Calculated properties

We ran r²SCAN+rVV10 on ordered Mg0.5Hg0.5Se (space group Cm, No. 8) (at 300 K) and found that its frequency below which heat is carried in 100 nm grains (50%) is 52 cm-1 and its frequency below which heat is carried in 100 nm grains (90%) is 187 cm-1.
We ran r2SCAN on Al3O4F (space group Cc) (at 600 K) and found that its frequency below which heat is carried in 100 nm grains (50%) is 149 cm-1 and its frequency below which heat is carried in 100 nm grains (90%) is 435 cm-1.
When LaZn3As3 (space group Pnma) (at 300 K) is calculated with r2SCAN, the frequency below which heat is carried in 100 nm grains (50%) is 46 cm-1 and the frequency below which heat is carried in 100 nm grains (90%) is 108 cm-1.
We ran r2SCAN on columbite-type MgV2O6 (at 300 K) and found that its frequency below which heat is carried in 100 nm grains (50%) is 103 cm-1 and its frequency below which heat is carried in 100 nm grains (90%) is 299 cm-1.
We ran r2SCAN on Tl2Cu2NpS4 (space group C2/m, No. 12) (at 300 K) and found that its frequency below which heat is carried in 100 nm grains (50%) is 40 cm-1 and its frequency below which heat is carried in 100 nm grains (90%) is 229 cm-1.
We ran r²SCAN+rVV10 on Ba2SrBi2 (space group P-3m1) (at 300 K) and found that its frequency below which heat is carried in 100 nm grains (50%) is 31 cm-1 and its frequency below which heat is carried in 100 nm grains (90%) is 80 cm-1.
When BaCrP2O7 (space group P-1) (at 300 K) is calculated with r²SCAN+U, the frequency below which heat is carried in 100 nm grains (50%) is 63 cm-1 and the frequency below which heat is carried in 100 nm grains (90%) is 335 cm-1.
When MgZnSi2As4 (space group I-4) (at 600 K) is calculated with r2SCAN, the frequency below which heat is carried in 100 nm grains (50%) is 61 cm-1 and the frequency below which heat is carried in 100 nm grains (90%) is 145 cm-1.
When Ca3Ta2O8 (space group I41/a) (at 300 K) is calculated with r2SCAN, the frequency below which heat is carried in 100 nm grains (50%) is 53 cm-1 and the frequency below which heat is carried in 100 nm grains (90%) is 271 cm-1.
When FeCl3 (space group P312, No. 149) (at 600 K) is calculated with r²SCAN+U+rVV10, the frequency below which heat is carried in 100 nm grains (50%) is 51 cm-1 and the frequency below which heat is carried in 100 nm grains (90%) is 126 cm-1.
We ran r²SCAN+U on MgNiPdF6 (space group P4_2nm, No. 102) (at 300 K) and found that its frequency below which heat is carried in 100 nm grains (50%) is 83 cm-1 and its frequency below which heat is carried in 100 nm grains (90%) is 191 cm-1.
We ran r²SCAN+U on Zn3MnFe8O16 (space group P-4m2, No. 115) (at 600 K) and found that its frequency below which heat is carried in 100 nm grains (50%) is 81 cm-1 and its frequency below which heat is carried in 100 nm grains (90%) is 225 cm-1.